zinc oxide by B1WC => cell volume V (Z = 2) 46.79 Å³
cubic gallium nitride by SCAN => cell volume V (Z = 4) 91.35 Å³
CsKPdH6 (space group F-43m) by PET-MAD-S 1.6 (machine-learned potential) => cell volume V (36 atoms) 644.8 Å³
alpha-iodic acid by r²SCAN+rVV10 => cell volume V 239.0 Å³, number of formula units Z 4